Calculated properties

tetragonal Cs₂H₂S [I4/mmm, no. 139] was studied in DFT-PBEsol, where its second-order elastic constant C33 equals 28.51 GPa, its second-order elastic constant C44 equals 5.26 GPa, its VRH Poisson's ratio equals 0.302, its polycrystalline P-wave velocity equals 2.631 km/s, its polycrystalline shear wave velocity equals 1.401 km/s and its Debye temperature from elastic constants equals 158.2 K.

BaGe2Te3 [P-3m1] was studied in DFT-PBEsol, where its second-order elastic constant C33 equals 81.17 GPa, its second-order elastic constant C44 equals 45.28 GPa, its VRH Poisson's ratio equals 0.236, its polycrystalline P-wave velocity equals 3.743 km/s, its polycrystalline shear wave velocity equals 2.201 km/s and its Debye temperature from elastic constants equals 231.9 K.

skutterudite Os₄CeP₁₂ was studied in r2SCAN+D4, where its second-order elastic constant C33 equals 375 GPa, its second-order elastic constant C44 equals 131 GPa and its second-order elastic constant C66 equals 131 GPa.

Within revPBE, η′-Sn₅Cu₆ is found to have a second-order elastic constant C33 of 116 GPa, a second-order elastic constant C44 of 27.6 GPa and a second-order elastic constant C66 of 32.3 GPa.

rhombohedral In₄CuNi₂ [R3̄m, no. 166] (on the lattice of Ni2AuIn4) was studied in DFT-PBEsol, where its second-order elastic constant C33 equals 90.77 GPa, its second-order elastic constant C44 equals 35.15 GPa, its VRH Poisson's ratio equals 0.354, its polycrystalline P-wave velocity equals 3.567 km/s, its polycrystalline shear wave velocity equals 1.695 km/s and its Debye temperature from elastic constants equals 211.5 K.

Within DFT (r2SCAN), TiMo4Ge3 [I4/mmm] (on the lattice of TiRu4Ge3) is found to have a second-order elastic constant C33 of 336.7 GPa, a second-order elastic constant C44 of 145.1 GPa, a VRH Poisson's ratio of 0.385, a polycrystalline P-wave velocity of 6.378 km/s, a polycrystalline shear wave velocity of 2.764 km/s and a Debye temperature from elastic constants of 388.5 K.

Within revPBE, cubic Ag [Fm3̄m, no. 225] is found to have a second-order elastic constant C33 of 96.9 GPa, a second-order elastic constant C44 of 36.9 GPa and a second-order elastic constant C66 of 36.9 GPa. Measurements on it find a C44 of 46 GPa (cubic, single crystal, 298 K).

rhombohedral ZrCu₂Cl₆ [R3̄, no. 148] was studied in rVV10, where its second-order elastic constant C33 equals 33.09 GPa, its second-order elastic constant C44 equals 5.21 GPa and its VRH Poisson's ratio equals 0.325.

trigonal Sn₃C₃Si₂ [P3m1, no. 156] was studied in DFT-PBEsol, where its second-order elastic constant C33 equals 243.2 GPa, its second-order elastic constant C44 equals 40.53 GPa, its VRH Poisson's ratio equals 0.307, its empirically estimated Vickers hardness equals 7.510 GPa, its polycrystalline P-wave velocity equals 5.627 km/s and its polycrystalline shear wave velocity equals 2.972 km/s.

Within HISS, trigonal Al₂CrTa₃C₂ [P3m1, no. 156] is found to have a second-order elastic constant C33 of 351.0 GPa, a second-order elastic constant C44 of 181.7 GPa, a VRH Poisson's ratio of 0.235, a polycrystalline P-wave velocity of 6.149 km/s, a polycrystalline shear wave velocity of 3.619 km/s and a Debye temperature from elastic constants of 504.5 K.

Within hybrid DFT (HSE06), half-Heusler CoHfSb [F4̄3m, no. 216] is found to have a second-order elastic constant C33 of 310 GPa, a second-order elastic constant C44 of 83.6 GPa and a second-order elastic constant C66 of 83.6 GPa.

hexagonal MoZnN₂ [P6₃/mmc, no. 194] was studied in DFT-PBEsol, where its second-order elastic constant C33 equals 479.8 GPa, its second-order elastic constant C44 equals 61.64 GPa, its VRH Poisson's ratio equals 0.318, its polycrystalline P-wave velocity equals 7.249 km/s, its polycrystalline shear wave velocity equals 3.747 km/s and its Debye temperature from elastic constants equals 586.6 K.